{"compound": "C4H5N5O2", "space_group": "P21/c, monoclinic", "method": "r2SCAN+rVV10", "unit cell volume (64 atoms) [Å³]": 613.1}
{"compound": "MoTiC", "space_group": "P3m1, trigonal", "method": "DFT (PBE)", "unit cell volume (Z = 1) [Å³]": 37.96, "volume per atom [Å³]": 12.65}
{"compound": "NiAs-type PtSb", "method": "DFT (r2SCAN)", "unit cell volume (Z = 2) [Å³]": 83.58, "volume per atom [Å³]": 20.90}
{"compound": "Rb2CdSi", "space_group": "Cmcm", "method": "hybrid DFT (HSE06)", "unit cell volume (16 atoms) [Å³]": 601.8}
{"compound": "NiO2H", "space_group": "C2/c, monoclinic", "method": "r2SCAN+U", "unit cell volume [Å³]": 270.4, "number of atoms in the cell": 32}
{"compound": "AlInSb2", "space_group": "R3m, rhombohedral", "method": "PET-OMat-S (machine-learned potential)", "unit cell volume (hexagonal axes) [Å³]": 399.0, "number of formula units Z": 3, "volume per atom [Å³]": 33.25}
{"compound": "Al2InLaO6", "space_group": "R32, rhombohedral", "method": "SevenNet-l3i5 (machine-learned potential)", "unit cell volume (hexagonal axes) [Å³]": 322.9, "number of atoms in the cell": 30}
{"compound": "AuSn5Sb4", "space_group": "I4/mmm", "method": "DFT (PBEsol)", "unit cell volume (20 atoms) [Å³]": 540.3}
{"compound": "rocksalt CrC", "method": "SOGGA", "unit cell volume [Å³]": 65.16, "number of atoms in the cell": 8, "volume per atom [Å³]": 8.145}
{"compound": "Sr3I5Br", "space_group": "P2/m, monoclinic", "method": "r2SCAN+rVV10", "unit cell volume [Å³]": 810.7, "number of formula units Z": 2}
{"compound": "Ir2CoRuSi8", "space_group": "P2/m, monoclinic", "method": "PET-OMAD-S (machine-learned potential)", "unit cell volume [Å³]": 173.0, "number of atoms in the cell": 12}
{"compound": "Sn4RuCo", "space_group": "P4/mmm, tetragonal", "method": "RPBE", "unit cell volume [Å³]": 129.6, "number of formula units Z": 1}
{"compound": "SiSn", "space_group": "P63mc", "method": "rSCAN", "unit cell volume [Å³]": 109.4, "number of formula units Z": 2}
{"compound": "Mg2NiAg", "space_group": "P4/mmm", "method": "DFT (r2SCAN)", "unit cell volume (Z = 1) [Å³]": 63.45, "volume per atom [Å³]": 15.86}
{"compound": "TaNiPt2", "space_group": "I4/mmm", "method": "DFT (r2SCAN)", "unit cell volume (8 atoms) [Å³]": 115.7}
{"compound": "MnPtPdCu", "space_group": "F-43m", "method": "hybrid DFT (HSE06)", "remark": "not the ground state", "unit cell volume [Å³]": 230.5, "number of atoms in the cell": 16, "volume per atom [Å³]": 14.41}
{"compound": "NbInO3", "space_group": "P4mm, tetragonal", "method": "DFT (r2SCAN)", "remark": "doubtful: it relaxed to a cell whose proportions differ from the given one's by over 8%", "unit cell volume [Å³]": 78.13, "number of atoms in the cell": 5, "volume per atom [Å³]": 15.63}
{"compound": "VTi2GeSi5", "space_group": "C2, monoclinic", "method": "hybrid DFT (HSE06)", "unit cell volume [Å³]": 245.5, "number of atoms in the cell": 18}
{"compound": "Zn3AuCu2La3Mg3", "space_group": "Imm2, orthorhombic", "method": "DFT (PBEsol)", "unit cell volume (24 atoms) [Å³]": 500.0, "volume per atom [Å³]": 20.83}
{"compound": "PdPtSi2", "space_group": "Pmn21, orthorhombic", "method": "MACE-MPA-0 (machine-learned potential)", "unit cell volume [Å³]": 119.6, "number of formula units Z": 2}
{"compound": "KRbTeO4", "space_group": "Ama2, orthorhombic", "method": "DFT (r2SCAN)", "unit cell volume [Å³]": 584.1, "number of formula units Z": 4}
{"compound": "V2MnNaSe4", "space_group": "R-3m, rhombohedral", "method": "DFT (r2SCAN)", "unit cell volume (hexagonal axes, Z = 3) [Å³]": 481.9, "volume per atom [Å³]": 20.08}
{"compound": "GaIn3PSbAs2", "space_group": "Pm, monoclinic", "method": "DFT (PBEsol)", "unit cell volume [Å³]": 220.4, "number of formula units Z": 1}
{"compound": "PtSrBaGe", "space_group": "R3m, rhombohedral", "method": "MACE-MPA-0 (machine-learned potential)", "unit cell volume (hexagonal axes) [Å³]": 437.7, "number of formula units Z": 3}